Computed values

1. Pd₇Bi₂Te₂ (C2/m, monoclinic): r²SCAN plasma frequency ωp 3.56 eV, Fermi velocity vF (rms) 5.97 ×10⁵ m/s, ρλ 24.3 ×10⁻¹⁶ Ω m², minimum plasma frequency 3.19 eV, maximum plasma frequency 3.93 eV, ρ × λ (best axis) 21.2 ×10⁻¹⁶ Ω m²
2. Sc2CoAg (P4/mmm): r²SCAN plasma frequency ωp 4.35 eV, Fermi velocity vF (rms) 4.69 ×10⁵ m/s, ρλ 13.3 ×10⁻¹⁶ Ω m², minimum plasma frequency 3.10 eV, maximum plasma frequency 4.85 eV, ρ × λ (best axis) 11.4 ×10⁻¹⁶ Ω m²
3. Au2RuCl6 (C2/c): r²SCAN+rVV10 plasma frequency ωp 0.99 eV, Fermi velocity vF (rms) 1.73 ×10⁵ m/s, ρλ 94.4 ×10⁻¹⁶ Ω m², minimum plasma frequency 0.10 eV, maximum plasma frequency 1.67 eV, ρ × λ (best axis) 34.7 ×10⁻¹⁶ Ω m²
4. Co₂NiGa₃ (P3̄m1, trigonal): r²SCAN plasma frequency ωp 4.21 eV, Fermi velocity vF (rms) 5.49 ×10⁵ m/s, ρλ 16.0 ×10⁻¹⁶ Ω m², minimum plasma frequency 3.87 eV, maximum plasma frequency 4.37 eV, ρ × λ (best axis) 14.8 ×10⁻¹⁶ Ω m²
5. Rh7Sb (Fm-3m): r²SCAN plasma frequency ωp 5.61 eV, Fermi velocity vF (rms) 4.01 ×10⁵ m/s, ρλ 6.90 ×10⁻¹⁶ Ω m²
6. AcMgPtZn2 (Imm2): r²SCAN plasma frequency ωp 5.27 eV, Fermi velocity vF (rms) 6.60 ×10⁵ m/s, ρλ 12.0 ×10⁻¹⁶ Ω m², minimum plasma frequency 4.84 eV, maximum plasma frequency 5.54 eV, ρ × λ (best axis) 10.6 ×10⁻¹⁶ Ω m²
7. Sc₂FeSn₆ (Cmmm, orthorhombic): r²SCAN plasma frequency ωp 3.41 eV, Fermi velocity vF (rms) 5.42 ×10⁵ m/s, ρλ 24.5 ×10⁻¹⁶ Ω m², minimum plasma frequency 2.63 eV, maximum plasma frequency 3.96 eV, ρ × λ (best axis) 18.9 ×10⁻¹⁶ Ω m²
8. Y₄PBr₆ (Pbam, orthorhombic): r²SCAN+rVV10 plasma frequency ωp 1.31 eV, Fermi velocity vF (rms) 3.68 ×10⁵ m/s, ρλ 109 ×10⁻¹⁶ Ω m², minimum plasma frequency 0.30 eV, maximum plasma frequency 2.24 eV, ρ × λ (best axis) 38.2 ×10⁻¹⁶ Ω m²
9. TmNi₁₀Si₂ (P4/nmm, tetragonal): r²SCAN plasma frequency ωp 2.99 eV, Fermi velocity vF (rms) 2.27 ×10⁵ m/s, ρλ 14.4 ×10⁻¹⁶ Ω m², minimum plasma frequency 2.74 eV, maximum plasma frequency 3.10 eV, ρ × λ (best axis) 13.6 ×10⁻¹⁶ Ω m²
10. Sr₃NiTc₂O₉ (P3̄m1, trigonal): r²SCAN+U plasma frequency ωp 0.44 eV, Fermi velocity vF (rms) 0.74 ×10⁵ m/s, ρλ 219 ×10⁻¹⁶ Ω m², minimum plasma frequency 0.33 eV, maximum plasma frequency 0.48 eV, ρ × λ (best axis) 194 ×10⁻¹⁶ Ω m²
11. Y₂PtZn₅ (Cmcm, orthorhombic): r²SCAN plasma frequency ωp 3.77 eV, Fermi velocity vF (rms) 5.01 ×10⁵ m/s, ρλ 18.4 ×10⁻¹⁶ Ω m², minimum plasma frequency 2.62 eV, maximum plasma frequency 4.97 eV, ρ × λ (best axis) 11.1 ×10⁻¹⁶ Ω m²
12. Ti₄VMn₅ (P4/mmm, tetragonal): r²SCAN plasma frequency ωp 4.25 eV, Fermi velocity vF (rms) 3.57 ×10⁵ m/s, ρλ 10.5 ×10⁻¹⁶ Ω m², minimum plasma frequency 3.24 eV, maximum plasma frequency 4.67 eV, ρ × λ (best axis) 8.32 ×10⁻¹⁶ Ω m²
13. CaMg2Ge (P4/nmm): r²SCAN plasma frequency ωp 3.27 eV, Fermi velocity vF (rms) 8.52 ×10⁵ m/s, ρλ 39.9 ×10⁻¹⁶ Ω m², minimum plasma frequency 0.95 eV, maximum plasma frequency 3.95 eV, ρ × λ (best axis) 27.4 ×10⁻¹⁶ Ω m²
14. Pd₅Cu₄Al (P4/mmm, tetragonal): r²SCAN plasma frequency ωp 5.12 eV, Fermi velocity vF (rms) 7.50 ×10⁵ m/s, ρλ 14.8 ×10⁻¹⁶ Ω m², minimum plasma frequency 4.88 eV, maximum plasma frequency 5.23 eV, ρ × λ (best axis) 13.5 ×10⁻¹⁶ Ω m²